Computed values

CsTl$_{3}$Br$_{8}$ (space group P-3m1, #164); r2SCAN+rVV10 shifted to the HSE06 gap; refractive index at long wavelengths 1.86; electronic permittivity 3.46; refractive index at 589 nm 2.04; birefringence at long wavelengths 0.063; birefringence at 589 nm 0.100; onset of direct absorption at 1 per μm 2.45 eV
tetragonal Cl4 Re1 S1 Te1 (space group I-4); r2SCAN+rVV10 shifted to the HSE06 gap; refractive index at long wavelengths 2.30; electronic permittivity 5.30; refractive index at 589 nm 2.46; birefringence at long wavelengths 0.047; birefringence at 589 nm 0.063; Abbe number 10